DFT-HSE06 gives CsIn(TeO3)BrCl in P-1 a unit-cell volume (Z = 2) of 424.3 Å³.
DFT-PBEsol predicts that Co2AlSi in Immm has a unit-cell volume of 86.03 Å³ and a number of atoms in the cell of 8.
SevenNet-0 (machine-learned potential) gives Ba4HfSnO8 in C2/m a unit-cell volume of 478.7 Å³ and a number of atoms in the cell of 28.
r2SCAN+rVV10 predicts that ordered GaP0.25As0.75 in Amm2 has a unit-cell volume of 349.9 Å³ and a number of atoms in the cell of 16.
B1WC gives InGa5AsSb5 in P3m1 a unit-cell volume (12 atoms) of 335.3 Å³ and a volume per atom of 27.94 Å³.
DFT-HSE06 predicts that Y4TeSSe4 in Cm has a unit-cell volume of 583.7 Å³, a number of formula units Z of 2 and a volume per atom of 29.18 Å³.
DFT-r2SCAN gives Ti2TaSn in Cmcm a unit-cell volume (16 atoms) of 286.2 Å³.
r2SCAN+SOC gives Hf2WGa3 in R-3m a unit-cell volume (hexagonal axes, Z = 3) of 305.9 Å³.
PET-OMat-S (machine-learned potential) predicts that Co4GeSi3 in R3 has a unit-cell volume (hexagonal axes, 24 atoms) of 270.1 Å³.
r2SCAN+rVV10 gives 2H graphite (C) a unit-cell volume of 34.78 Å³ and a number of atoms in the cell of 4.
r2SCAN+U+rVV10 predicts that CuReO4 in P2_1/c has a unit-cell volume (Z = 4) of 277.7 Å³.
PET-OMat-S (machine-learned potential) predicts that PtCuAl3 in Imm2 has a unit-cell volume (Z = 2) of 146.4 Å³ and a volume per atom of 14.64 Å³.
DFT-r2SCAN gives CaCu2GeS4 in I-42m a unit-cell volume (16 atoms) of 326.6 Å³.
DFT-r2SCAN predicts that Nb3W in R-3m has a unit-cell volume (hexagonal axes) of 208.2 Å³ and a number of formula units Z of 3.
SG4 gives Sb3Se2 in C2/m a unit-cell volume of 265.1 Å³ and a number of atoms in the cell of 10.
r2SCAN+U gives Pb2CdPuO6 in C2/m a unit-cell volume of 311.2 Å³ and a number of formula units Z of 2.